Calculated properties

When Pd₆AgBi (#123) is calculated with SOGGA, the unit cell volume (Z = 1) is 125.4 Å³.
We ran LDA on Sb₄TeSe₅ (#8) and found that its unit cell volume is 533.1 Å³ and its number of formula units Z is 2.
We ran rev-vdW-DF2 on silicon monotelluride (SiTe) (#166) and found that its unit cell volume (hexagonal axes, 12 atoms) is 315.7 Å³.
We ran r²SCAN on La₂NTeF (#12) and found that its unit cell volume (20 atoms) is 470.1 Å³.
We ran GGA-PBEsol on AmCl₂ (#14) (remark: doubtful) and found that its unit cell volume (12 atoms) is 316.4 Å³.
When RbNa2VO4 (P21/m) is calculated with r²SCAN+U, the unit cell volume (Z = 2) is 253.3 Å³ and the volume per atom is 15.83 Å³.
When Nb₃Ta₇ (#12) is calculated with PET-MAD-S 1.6 (machine-learned potential), the unit cell volume is 363.9 Å³, the number of atoms in the cell is 20 and the volume per atom is 18.19 Å³.
We ran r²SCAN+rVV10 on Al₄SnGeTe₂ (#121) and found that its unit cell volume (16 atoms) is 451.4 Å³ and its volume per atom is 28.21 Å³.
When CoNiBeSi (P21) is calculated with r²SCAN, the unit cell volume (8 atoms) is 80.16 Å³.
When Tb6Y4CoAl3 (P63/mmc) is calculated with GGA-PBE, the unit cell volume is 756.8 Å³ and the number of atoms in the cell is 28.
We ran PET-MAD-S 1.6 (machine-learned potential) on IrAlF6 (R-3) and found that its unit cell volume (hexagonal axes, Z = 3) is 270.4 Å³ and its volume per atom is 11.27 Å³.
We ran GGA-PBEsol on AgCuCl₂ (#166) and found that its unit cell volume (hexagonal axes, Z = 3) is 212.9 Å³.